Calculated properties

Compound  Space group  Theory  States at Fermi level with spin-orbit coupling [per eV per atom]
Ti4AlC2Bi  P-6m2, #187  r²SCAN  0.39
Hf2InSb3  P-4m2, #115  r²SCAN  0.35